1. Sr3CdIrO6 in R-3c: DFT (r2SCAN) K/G 2.48, longitudinal wave speed cL 5.03 km/s, transverse elastic wave velocity vt 2.58 km/s, average sound velocity 2.89 km/s, TD 355 K, minimum lattice contribution to the thermal conductivity 0.97 W/m-K
2. tetragonal Sr2MgRh4Bi3 in No. 115: DFT (r2SCAN) (remark: metallic, and in good metals electrons carry most of the heat) K/G 3.54, longitudinal wave speed cL 3.65 km/s, transverse elastic wave velocity vt 1.66 km/s, average sound velocity 1.87 km/s, TD 195 K, minimum lattice contribution to the thermal conductivity 0.48 W/m-K
3. monoclinic Sc5ZrC4 in No. 12: DFT (r2SCAN) (remark: metallic, and in good metals electrons carry most of the heat) K/G 1.37, longitudinal wave speed cL 7.78 km/s, transverse elastic wave velocity vt 4.73 km/s, average sound velocity 5.22 km/s, TD 621 K, minimum lattice contribution to the thermal conductivity 1.5 W/m-K